Simulation summary

When MoCaAsO6 [P312, No. 149] is calculated with DFT (PBEsol) (remark: doubtful), the volume is 12.3 Å³/atom.